First-principles data

| Crystal | Symmetry | Theory | Result |
|---|---|---|---|
| vanadia (V2O5) | C2 | r²SCAN+rVV10 | unit cell volume (Z = 4) 370.2 Å³; volume per atom 13.22 Å³ |
| WMg4SiO8 | P3m1 | PET-OMat-S (machine-learned potential) | conventional cell volume 163.3 Å³; number of atoms in the cell 14 |
| Al2Ag6Si2O9 | P-1 | DFT (r2SCAN) | cell volume V (19 atoms) 270.8 Å³ |
| Ga2AgAsS2 | P-4m2 | hybrid DFT (HSE06) | unit cell volume (Z = 2) 266.9 Å³ |
| tungsten disulphide (WS2) | P4_2/mnm | PET-OMAD-S (machine-learned potential) | unit cell volume (6 atoms) 108.2 Å³ |
| TiHfSi4 | F222 | DFT (PBE) | volume of the unit cell (24 atoms) 367.6 Å³ |
| CuAgF3 | Pnma | DFT (PBEsol) | volume of the conventional unit cell (Z = 4) 241.4 Å³; volume per atom 12.07 Å³ |
| CaCsAs | P4/nmm | r²SCAN+rVV10 | cell volume 217.6 Å³; number of atoms in the cell 6 |
| Mg4NSbCl2 | I-4m2 | AM05 | volume of the conventional unit cell 318.0 Å³; number of formula units Z 2; volume per atom 19.88 Å³ |
| Cr3Li5O7 | P2_1/m | DFT (r2SCAN) | cell volume (Z = 2) 255.0 Å³; volume per atom 8.500 Å³ |
| RhWZr2 | P4/mmm | PET-OMat-S (machine-learned potential) | unit-cell volume (4 atoms) 73.30 Å³ |
| Ga2Tl2STe3 | P3m1 | HSE06+D3(BJ) | unit cell volume 237.5 Å³; number of formula units Z 1 |